1T-NbSe2 (space group P-3m1) / PBEsol+DMFT / electronic heat capacity coefficient: 4.752 mJ/(mol K²); vs expt.: NbSe2 (P63/mmc): Sommerfeld coefficient = 20.49 mJ/(mol K²)
Ca4Al3Sn (space group Pmm2) / r2SCAN / energy above the convex hull: 97 meV per atom / energy of cohesion: 3.20 eV per atom / DOS(EF): 0.52 per eV per atom / bare Sommerfeld coefficient: 9.84 mJ/(mol K²) / density: 2.57 g cm⁻³ / SOC-corrected formation energy: -0.400 eV per atom
TaNi2B4 (space group Immm), under 3 GPa pressure / PBEsol+DMFT / electronic heat capacity coefficient: 6.783 mJ/(mol K²)
Ni (space group P63/mmc) / PBEsol, harmonic, at constant volume / PBEsol harmonic phonon heat capacity CV at 298 K: 22.8 J/(mol K); vs expt.: Ni (fcc, Fm-3m): heat capacity = 26.1 J/(mol K) (293 K)
HfTa4Nb (space group P-3m1) / r2SCAN / energy above the convex hull: 83 meV per atom / energy of cohesion: 7.36 eV per atom / DOS(EF): 1.38 per eV per atom / bare Sommerfeld coefficient: 19.50 mJ/(mol K²) / density: 14.81 g cm⁻³ / SOC-corrected formation energy: 0.075 eV per atom
LaAu4Si2 (space group Cmmm) / r2SCAN / energy above the convex hull: 0.0 meV per atom / energy of cohesion: 4.38 eV per atom / DOS(EF): 0.31 per eV per atom / bare Sommerfeld coefficient: 5.11 mJ/(mol K²) / density: 12.21 g cm⁻³ / SOC-corrected formation energy: -0.544 eV per atom
CaLa2SnC (space group P4/mmm) / r2SCAN / energy above the convex hull: 5 meV per atom / energy of cohesion: 4.75 eV per atom / DOS(EF): 0.16 per eV per atom / bare Sommerfeld coefficient: 1.85 mJ/(mol K²) / density: 5.44 g cm⁻³ / SOC-corrected formation energy: -0.592 eV per atom
LaMg3Zn (space group P21/m) / r2SCAN / energy above the convex hull: 72 meV per atom / energy of cohesion: 2.24 eV per atom / DOS(EF): 0.75 per eV per atom / bare Sommerfeld coefficient: 8.90 mJ/(mol K²) / density: 3.73 g cm⁻³
BiCuOSe (space group P4/nmm) / r2SCAN / 50 K vibrational entropy: 25.2 J/(mol K) / 100 K vibrational entropy: 62.4 J/(mol K) / 200 K vibrational entropy: 115.6 J/(mol K) / 298 K vibrational entropy: 151.6 J/(mol K) / 600 K vibrational entropy: 218.4 J/(mol K) / 1000 K vibrational entropy: 268.8 J/(mol K)
LaPd2Al3 (space group P6/mmm) / r2SCAN / energy above the convex hull: 0.0 meV per atom / energy of cohesion: 4.70 eV per atom / DOS(EF): 0.42 per eV per atom / bare Sommerfeld coefficient: 6.00 mJ/(mol K²) / density: 6.44 g cm⁻³
K4Na2TeO6 (space group P21/c) / r2SCAN / 50 K vibrational entropy: 29 J/(mol K) / 100 K vibrational entropy: 98 J/(mol K) / 200 K vibrational entropy: 229 J/(mol K) / 298 K vibrational entropy: 330 J/(mol K) / 600 K vibrational entropy: 536 J/(mol K) / 1000 K vibrational entropy: 697 J/(mol K)
ScSbTe3 (space group Pnma) / r²SCAN+rVV10 / heat capacity at constant volume (50 K): 61.0 J/(mol K) / heat capacity at constant volume (100 K): 97.5 J/(mol K) / heat capacity at constant volume (200 K): 116.5 J/(mol K) / heat capacity at constant volume (298 K): 121.0 J/(mol K) / heat capacity at constant volume (600 K): 123.5 J/(mol K) / heat capacity at constant volume (1000 K): 124.5 J/(mol K)
MgSi2 (space group R-3m) / r2SCAN / energy above the convex hull: 133 meV per atom / energy of cohesion: 3.65 eV per atom / DOS(EF): 0.24 per eV per atom / bare Sommerfeld coefficient: 1.71 mJ/(mol K²) / density: 2.33 g cm⁻³
Ti2FeGa3 (space group P63/mmc) / r2SCAN / energy above the convex hull: 56 meV per atom / energy of cohesion: 4.13 eV per atom / DOS(EF): 0.64 per eV per atom / bare Sommerfeld coefficient: 9.00 mJ/(mol K²) / density: 6.83 g cm⁻³
Mn2Ni9In (space group P4/mmm) / r2SCAN / energy above the convex hull: 32 meV per atom / energy of cohesion: 4.37 eV per atom / DOS(EF): 0.54 per eV per atom / bare Sommerfeld coefficient: 15.2 mJ/(mol K²) / density: 8.94 g cm⁻³
Sm2BiSb (space group R-3m), temperature: melting, phases: both / ab initio molecular dynamics (r²SCAN, at a learned potential's melting point) / ΔH_fus (AIMD): 166.0 kJ/mol / ΔV_fus/V_solid (AIMD): 6.0 % / mass density of the liquid phase from first-principles molecular dynamics at the computed melting point: 7.04 g cm⁻³ / mean self-diffusion coefficient D of the liquid at the calculated melting temperature from ab initio molecular dynamics: 2.1 10⁻⁵ cm²/s / AIMD density of states at the Fermi level of the liquid at the calculated melting point: 0.60 per eV and atom / AIMD crystal volume at the calculated melting temperature: 35.15 Å3/atom
Pd2PtZn (space group P4/mmm) / r2SCAN / energy above the convex hull: 35 meV per atom / energy of cohesion: 4.18 eV per atom / DOS(EF): 0.50 per eV per atom / bare Sommerfeld coefficient: 4.72 mJ/(mol K²) / density: 13.59 g cm⁻³ / SOC-corrected formation energy: -0.340 eV per atom
amorphous (In2O3)0.6(ZnO)0.208(GeO2)0.192 / r²SCAN+rVV10 (remark: a learned potential made the glass) / vibrational contribution to the entropy at 300 K: 2.67 k_B per atom / ZPE: 62.1 meV per atom
Mn2Ga5 (space group P4/mbm) / r2SCAN / 50 K vibrational entropy: 19.6 J/(mol K) / 100 K vibrational entropy: 75.6 J/(mol K) / 200 K vibrational entropy: 170.1 J/(mol K) / 298 K vibrational entropy: 234.5 J/(mol K) / 600 K vibrational entropy: 353.5 J/(mol K) / 1000 K vibrational entropy: 441.7 J/(mol K)
V3O4Se2 (space group P3m1) / PBEsol+DMFT / electronic heat capacity coefficient: 47.187 mJ/(mol K²)
Sc3MgIn2 (space group C2/m) / r2SCAN / energy above the convex hull: 25 meV per atom / energy of cohesion: 3.52 eV per atom / DOS(EF): 0.69 per eV per atom / bare Sommerfeld coefficient: 9.78 mJ/(mol K²) / density: 4.81 g cm⁻³
TiCu2Al (space group P4/mmm) / PBEsol+DMFT / electronic heat capacity coefficient: 11.776 mJ/(mol K²)
HfYB4 (space group Pmmm) / PET-OMAD-S (machine-learned potential) / frequency of the lowest Γ-point optical mode (negative values denote imaginary frequencies): 174.6 cm-1 / isotropically averaged linear thermal expansion coefficient (TEC) at 300 K: 6.581 10⁻⁶/K / mode-averaged Grüneisen parameter at T = 300 K: 1.443 / heat capacity at constant pressure (300 K): 103.68 J/(mol K) / entropy at 298.15 K: 89.22 J/(mol K)
Sc6P3TeS2 (space group C2/m) / r2SCAN / energy above the convex hull: 50 meV per atom / energy of cohesion: 5.34 eV per atom / DOS(EF): 0.38 per eV per atom / bare Sommerfeld coefficient: 10.9 mJ/(mol K²) / density: 3.92 g cm⁻³ / SOC-corrected formation energy: -1.797 eV per atom